{"formula": "RbMgAgTe2", "sg": "I-4m2", "case": "+1% uniaxial strain along [001]", "xc": "mBEEF", "theoretical minimum direct band gap [eV]": 2.119}
{"formula": "a-Si0.7P0.3O2.15/GaN interface", "xc": "r2SCAN with hybrid band edges", "remark": "a learned potential made the glass; this method failed a lab check: barrier for electrons", "conduction-edge offset (Si0.7P0.3O2.15 relative to GaN) [eV]": 4.38}
{"formula": "SrCa4Au2", "sg": "P21/m, monoclinic", "xc": "r2SCAN", "average QTAIM atomic volume of Sr [Å³]": 26.7, "average QTAIM atomic volume of Ca [Å³]": 21.6, "average QTAIM atomic volume of Au [Å³]": 57.9}
{"formula": "Sr2MgSbAs", "sg": "Cmc21, orthorhombic", "xc": "r2SCAN+rVV10", "ratio of bulk modulus to shear modulus": 1.59, "longitudinal sound velocity vL [km/s]": 4.20, "S-wave velocity VS [km/s]": 2.46, "Debye-averaged speed of sound [km/s]": 2.73, "Debye temperature [K]": 258, "theoretical minimum κL [W/mK]": 0.51}
{"formula": "SrThSc2IrGeN", "sg": "P4/nmm, tetragonal", "xc": "r2SCAN", "volume [Å3/atom]": 21}
{"formula": "LiMnInCl6", "sg": "P42nm, tetragonal", "xc": "r2SCAN+U", "splitting between the top valence band and the next same-spin band [eV]": 0.00}
{"formula": "Ca2TeAt2", "sg": "P-3m1, trigonal", "xc": "r2SCAN+rVV10", "E_hull [meV atom⁻¹]": 2, "volumetric mass density [g/cm³]": 5.40, "heat of formation with spin-orbit effects included [eV/atom]": -1.624}
{"formula": "K4HgGa12Sb4P6", "sg": "I-43m, cubic", "xc": "r2SCAN", "volumetric mass density [g/cm³]": 4.82, "E_hull (compound itself excluded from the hull) [meV atom⁻¹]": 59, "E_coh per atom [eV/atom]": 2.92}